[r²SCAN+rVV10] RbScTiO4 in P21/m: density = 3.76 g/cm3, energy relative to the most stable decomposition products = 47 meV atom⁻¹, E_coh = 6.30 eV per atom
[r²SCAN+U] FeO8TaV2 in Immm: volume per atom = 10.5 Å^3/atom
[DFT (r2SCAN)] (100)-oriented CeCu2Ge2 surface in I4/mmm, film 4.2 angstroms in thickness: density of states N(E) averaged over approximately E_F ± 0.2 eV = 1.711 states/eV per atom, DOS spin polarization near E_F = 82.05 %, largest on-site spin moment = 0.824 μB
[DFT (PBEsol)] SiC in P3m1: density = 3.216 g/cm3, mean nearest-neighbor separation = 1.886 angstrom, cell parameter a = 3.080 angstrom, lattice constant c = 12.60 angstrom, shortest Si–X distance (X any atom) = 1.885 angstrom; vs experimental value: SiC (2H wurtzite, P63mc): density = 3.2 g/cm³ (single crystal, X-ray density, X-ray diffraction)
[DFT (r2SCAN)] alpha-Al2O3 in R-3c: computed min. direct gap = 7.14 eV; vs experimental value: band gap = 9.0 eV (α (corundum), approximate value)
[DFT (r2SCAN)] Br5CsK4 in Immm: volume per atom = 38.8 Å^3/atom
[DFT (PBEsol)] TaWZr in Imma: density of states N(E) averaged over approximately E_F ± 0.4 eV = 0.726 states/eV per atom, maximum zone-centre phonon frequency ω_max of the modelled cell = 336.8 1/cm
[PBEsol with the coupling to phonons] CdTi2 in I4/mmm: electronic specific heat coefficient γ = 7.88 mJ/(mol K²)
[DFT (PBEsol)] AlInP2 in P3m1, fixed GaAlP2 cell: directionally averaged hole effective mass (harmonic mean) = 0.352 m_e
[r²SCAN+rVV10] Fr4CdP2 in P63/mmc: volume per atom = 47.4 Å^3/atom
[DFT (r2SCAN)] Co2ScSn3 in P-4m2: density = 7.49 g/cm3, energy relative to the most stable decomposition products = 84 meV atom⁻¹, E_coh = 4.04 eV per atom, density of states at the Fermi level = 0.73 per eV per atom
[DFT-LDA] Al2B6Ti in R-3m: density of states N(E) averaged over approximately E_F ± 0.4 eV = 0.231 states/eV per atom, modulus of rigidity (Hill average) = 154.1 GPa, polycrystalline Young's modulus (Hill) = 376.6 GPa, maximum zone-centre phonon frequency ω_max of the modelled cell = 1002 1/cm, mixing energy relative to TiB2 and AlB2 in the P6/mmm structure = 67.41 meV atom⁻¹, polycrystalline Poisson's ratio ν (Hill average) = 0.222